r2SCAN+U gives Li2Fe3(P2O7)2 (space group P21/c) a shear modulus G of 41.1 GPa, a Young's modulus of elasticity of 105 GPa, a Poisson ratio of 0.28, a volumetric mass density of 3.41 g/cm^3, a bulk modulus under hydrostatic loading of 80.3 GPa and an elastic anisotropy index Aᵁ of 0.83.